{"formula": "Zr2RhAs", "sg": "No. 11", "xc": "DFT (r2SCAN)", "reflectivity at 450 nm [%]": 46, "reflectivity at 550 nm [%]": 46, "reflectivity at 633 nm [%]": 47, "reflectivity at 650 nm [%]": 48}
{"formula": "indium monosulfide", "sg": "No. 194", "case": "for T = 600 K", "xc": "r2SCAN+rVV10", "wavenumber below which modes carry 50% of the heat in a polycrystal with 100 nm grains [1/cm]": 58, "wavenumber below which modes carry 90% of the heat in a polycrystal with 100 nm grains [1/cm]": 96}